Simulation summary

NaTlO2 in R-3m was studied in r2SCAN with spin–orbit coupling (remark: The undoped crystal's own electrons and holes change the coefficient by 10 μV/K or more up to 10¹⁹ per cm³ at 900 K, and the second set's often at heavier doping and lower temperature too. Those values hang on the gap, and on giving electrons and holes the same relaxation time. r2SCAN usually makes a gap too narrow. HSE06 gives these bands a gap of 1.80 eV), where its thermopower S (undoped, a direction, 600 K) equals -656 μV K⁻¹, its thermopower S (undoped, a direction, 900 K) equals -432 μV K⁻¹, its Sc (undoped, 600 K) equals -818 μV K⁻¹ and its Sc (undoped, 900 K) equals -531 μV K⁻¹.

LaMoO4 in I4_1/a, tetragonal was studied in r2SCAN+U, where its μ0M equals 0.14 T.

Ca2Mg3Ga in R-3m, rhombohedral was studied in AM05, where its DOS near EF (about ±0.4 eV) equals 0.625 states/eV per atom.

Within HSE06, a disordered solid solution of InGdO3 in Ia-3, cubic is found to have a calculated VBM–CBM gap of 3.73 eV.

NH4V(HPO3)2 in Cmc2_1, orthorhombic was studied in r2SCAN+U+rVV10, where its electron effective mass along a equals 6.7 m0.

Mg3AgGa4 in Immm, orthorhombic was studied in r2SCAN, where its volume-normalised absorption cross-section of a small spherical particle in water over 400–700 nm equals 8.9 μm²/μm³ and its volume-normalised absorption cross-section of a small spherical particle in water over 700–1350 nm equals 2.0 μm²/μm³.

RbAgBaBr4 in P2_1/m, monoclinic was studied in r2SCAN+rVV10 shifted to the HSE06 gap, where its long-wavelength refractive index equals 1.81, its high-frequency dielectric constant ε∞ equals 3.29, its 589 nm refractive index equals 1.85, its long-wavelength birefringence equals 0.048, its Δn(589 nm) equals 0.052 and its V-number equals 30.

BaGa4Sb2O12 in I4/m, tetragonal was studied in r2SCAN, where its density-of-states mass of conduction electrons equals 0.32 m0, its effective conduction band density of states (300 K) equals 4.6e+18 cm⁻³, its energy distance from the lowest conduction band to the next equals 1.90 eV, its hole effective mass equals 2.9 m0, its valence band DOS mass equals 2.6 m0 and its effective density of states in the valence band at 300 K equals 1.1e+20 cm⁻³.

Within r2SCAN, Sc3TiNb3N8 in R-3m, rhombohedral is found to have a Sc 3d orbital occupancy per atom of 1.5, a barycentre of the filled part of the Sc 3d band referenced to the Fermi energy of -4.11 eV, a Ti 3d orbital occupancy per atom of 2.2, a barycentre of the filled part of the Ti 3d band referenced to the Fermi energy of -4.54 eV, a Nb 4d orbital occupancy per atom of 3.2 and a barycentre of the filled part of the Nb 4d band referenced to the Fermi energy of -4.45 eV.

barium zincate in Pnma, orthorhombic (calculated at 300 K) was studied in r2SCAN, where its lattice contribution to the thermal conductivity along a within one grain of size 100 nm equals 2.3 W/(m K), its κL ∥ b (within one 100 nm grain) equals 4.0 W/(m K) and its lattice thermal conductivity κL of an individual 100 nm crystallite along the c axis equals 2.2 W/(m K).

Ca2Zn3Se5 in R3m, rhombohedral was studied in PBEsol, where its lowest zone-centre optic mode frequency (negative when imaginary) equals -27.13 cm-1, its mean high-frequency relative permittivity equals 6.038 and its static refractive index n(0) averaged over directions equals 2.457.

Within HSE06, an interstitial H atom in LiMg2InSe4 in Pmn2_1, orthorhombic is found to have a (−/+) charge transition level above the VBM of 2.13 eV and a (−/+) charge transition level below the CBM of 0.98 eV.